First-principles data

MgAuAg₃ [C2/c, #15], Al on the Mg site, site fraction 1/6 / HSE06 / density of states within about 0.4 eV of the Fermi level: 0.241 states/eV per atom
Ag2ScInO4 [P-3m1] / r²SCAN+SOC (remark: The undoped crystal's own electrons and holes change the coefficient by 10 μV/K or more up to 10¹⁸ per cm³ at 900 K, and the second set's often at heavier doping and lower temperature too. Those values hang on the gap, and on giving electrons and holes the same relaxation time. r2SCAN usually makes a gap too narrow. HSE06 gives these bands a gap of 2.16 eV) / undoped Seebeck coefficient with scattering by density of states (900 K): -665 μV/K
Si₂₅Zr₇.₂La₅.₇O₄₀.₄N₂₁.₇ glass / r²SCAN+rVV10 (remark: a learned potential made the glass) / harmonic heat capacity (500 K): 0.660 J/(g K) / harmonic heat capacity (600 K): 0.697 J/(g K)
hexagonal Ta₃AlC₂(0001) on cubic Ge(111) / r²SCAN+rVV10 (remark: this method failed a lab check: work of separation) / work of separation: 3.20 J/m²
Cs₂PdS₂ [Immm, #71], P on the S site, site fraction 1/14 / r²SCAN+D3(BJ)-ATM / net spin moment of the cell: 1 μB / largest spin moment on one atom: 0.329 μB
La₄PdSn [P2₁/m, #11] / r2SCAN / net magnetic moment: 0.00 μB per atom
NaScS₂ [P6₃/mmc, #194] / HSE12s / calculated smallest direct gap: 3.599 eV
Mg₂Cd₂HgTe₅ [Cm, #8], -2% (001) biaxial strain / r2SCAN / hole mass (harmonic mean over directions): 0.282 m_e / energy relative to the unstrained cell: 4.541 meV/atom / mean in-plane stress, positive in tension: -1.018 GPa
RbK₂GdF₆ [C2/m, #12] / r2SCAN / field gradient Vzz (Rb): -3.49 ×10²¹ V/m² / field gradient's asymmetry (Rb): 0.43 / quadrupole coupling size (Rb): 11.3 MHz / highest NQR line (Rb): 5.80 MHz / field gradient Vzz (K): -1.71 ×10²¹ V/m² / field gradient's asymmetry (K): 0.89
Y2FeIrGa4 [Amm2] / r2SCAN / net magnetic moment: 0.00 μB per atom
Ti₃VC₄ [Pm3̄m, #221] / r2SCAN / shear modulus: 205 GPa / Young's modulus: 494 GPa
Sr₂AgZn [Amm2, #38] / MACE-MPA-0 (machine-learned potential) / bulk modulus: 23 GPa
RuAl₂ [Fddd, #70] / HSE06+SOC / undoped Seebeck coefficient (c, 300 K): 230 μV/K / undoped Seebeck coefficient (c, 600 K): 58 μV/K / undoped Seebeck coefficient (c, 900 K): -9 μV/K
Ca₃BiSb [Pmmn, #59], hole transport / HSE06+SOC / Seebeck coefficient at 600 K (doping 1e+18 per cm³): 476 μV/K / Seebeck coefficient at 600 K (doping 1e+19 per cm³): 284 μV/K / Seebeck coefficient at 600 K (doping 1e+20 per cm³): 125 μV/K / Seebeck coefficient at 600 K (doping 1e+21 per cm³): 36 μV/K
amorphous Ti51Ba30Ge11Si8 oxide / r²SCAN with HSE06's shift (remark: a learned potential made the glass) / calculated Tauc gap: 4.431 eV / refractive index at 633 nm: 1.982
Si₂₂.₉Al₉.₇La₆.₂O₄₄.₇N₁₆.₅ glass / r²SCAN+rVV10 (remark: a learned potential made the glass) / density: 3.49 g/cm³
orthorhombic barium disilicide / HSE06+SOC / undoped Seebeck coefficient with scattering by density of states (600 K): 353 μV/K / undoped Seebeck coefficient with scattering by density of states (900 K): 214 μV/K
RbY₂AgS₄ [Cmcm, #63] / r²SCAN+rVV10 / nearest neighbours (Ag–S): 2.47 Å / nearest neighbours (Y–S): 2.74 Å / nearest neighbours (Rb–S): 3.14 Å
Yb₃Pd₂Ga₉ (001) [Immm, #71], terminated by Yb over 2 Ga / r2SCAN / outer atoms move out from slab middle (Yb): 0.04 Å
C₁₆H₂₀Cl₂CuN₄O₁₀ [P1̄, #2] / r²SCAN+rVV10 / formation energy: -0.20 eV per atom
Sr₃NiZn₂Sb₄ [P1̄, #2] / r2SCAN / net magnetic moment: 0.00 μB per atom
Ni₃Sb(PO₄)₄ [Pm, #6] / r²SCAN+U / nearest neighbours (P–O): 1.46 Å / nearest neighbours (Ni–O): 1.91 Å / nearest neighbours (Sb–O): 1.93 Å
CdZnSnO4 [Pmma], -2% uniaxial strain along [001] / r2SCAN / longest distance from Sn to its first shell of neighbours: 2.147 Å / mean transverse strain: 0.717 %
Ni₂Ge₀.₇₅Fe₀.₂₅O₄ [Fd3̄m, #227], chemically disordered alloy / r²SCAN+U / mixing energy: 4.5 meV/atom / interaction parameter: 0.169 eV per shared site / net spin moment: 0.36 μB/atom / density: 5.91 g/cm³ / volume above Vegard's law: 0.1 %